Formula	Space group	Case	Theory	Result
Fe1 La1 N2	P3$_1$21, No. 152	absolute temperature 600 K	DFT (r2SCAN)	cubic forces at classical thermal displacements percent of harmonic 22; four phonon percent of heat carrying phonons scattering 7; tunnelling percent of conductivity 9
C4H12N2O10Se2V2	P21/c	-	r2SCAN+rVV10 shifted to the HSE06 gap	refractive index at long wavelengths 1.92; electronic permittivity 3.70; refractive index at 589 nm 1.97; birefringence at long wavelengths 0.219; birefringence at 589 nm 0.242; Abbe number 24